Computed values

Compound	Symmetry	Case	Method	Remark	Result
ZrGeO4(001) (I41/a)/NdBO3(101) (Pnma) stack	-	-	r²SCAN+rVV10	-	work of separation (WoS) 1.41 J/m2; closest atomic contact across the interface 1.59 Å; interfacial dipole energy 1.50 eV
ZrAl8C7	R-3m	-	the study of doping limits (r²SCAN, against HSE06's band edges)	-	n-type dopability limit below the conduction-band minimum (CBM) -1.50 eV; p-type Fermi-level pinning energy above the valence-band maximum 0.13 eV
FeScSe3	Fmm2	-	r²SCAN+rVV10	-	atomic volume 24.0 Å^3/atom
Cs2In2O3	P21/c	-	r²SCAN	-	bulk modulus B0 47 GPa
PaOCl	R-3m	-	r²SCAN+rVV10	-	atomic volume 20.6 Å^3/atom
Pd2Cu7	P-31m	-	PBEsol	-	bulk modulus B0 176 GPa
C13H16AgClN2	P-1	-	r²SCAN+rVV10	-	atomic volume 9.8 Å^3/atom
BaSr2Ga2Sn2	Immm	-	r²SCAN	-	electric field gradient (EFG) Vzz at tin nuclei 9.38 ×10²¹ V/m²; ηQ(Sn) 0.99
BaY2NiO5	Immm	(100)-oriented surface, 5.6 Å thick	PBEsol	not the ground state	conduction band minimum below the vacuum level 2.89 eV
BaNiSi3	Cmcm	-	r²SCAN	-	unsigned quadrupole coupling constant (QCC) of Ni 3.35 MHz; highest Ni NQR frequency 1.87 MHz
I-42d CuInTe2(001) on I-42d CdSnAs2(100), fit 2	-	-	HSE06	not checked against measurements	valence-band offset (CuInTe2 minus CdSnAs2) 0.55 eV; conduction-band offset (CuInTe2 minus CdSnAs2) 1.20 eV
Ti5NbBi2	P-4m2	-	r²SCAN	-	first-neighbor distance r(Ti–Ti) 2.63 Å; minimum titanium–niobium bond distance d_min 2.66 Å; minimum titanium–bismuth bond distance d_min 2.94 Å
TiS	P-6m2	Sc_{Ti}, 1/18 substitution	r²SCAN	-	unit cell dimension a 3.278 Å; unit-cell parameter c 3.225 Å; avg. dopant–NN distance (6 neighbors) 2.528 Å; change in average atomic volume 1.162 %
La2PbSi2	Cmmm	-	Eliashberg theory (on r²SCAN's linear response, with PBEsol's spin-orbit correction)	-	r2SCAN electronic specific heat coefficient γ, including any spin-orbit correction 9.13 mJ/(mol K²); anisotropic Eliashberg Tc (r2SCAN, with any spin-orbit correction) 0.9 K; r2SCAN e-ph coupling parameter λ (incl. SOC correction, if any) 0.52; Tc from the isotropic Eliashberg equations using r2SCAN with any SOC correction applied 0.9 K; clean-limit London penetration depth (r2SCAN, with any spin-orbit correction) 71 nm; ξ0 (clean limit, r2SCAN + any SOC correction) 502 nm
pyrochlore Lu2Mn2O7	-	at a temperature of 300 K	r²SCAN+U	-	cubic anharmonic force as a percentage of the harmonic force at classical thermal displacements 13; four-phonon scattering as a percentage of all scattering of heat-carrying phonons 17; percentage contribution of tunneling to thermal conductivity 13
MoSBr3	C2/c	-	r²SCAN+U+rVV10	-	first-neighbor distance r(S–S) 2.01 Å; minimum molybdenum–sulfur bond distance d_min 2.45 Å; minimum molybdenum–bromine bond distance d_min 2.53 Å